DFT results

When ordered Sr0.5Ca0.5Cl2 (I4_1/a) is calculated with Boltzmann equation in r2SCAN+rVV10, the mode-averaged phonon linewidth normalized by frequency at room temperature in r2SCAN with van der Waals corrections is 11.2 %.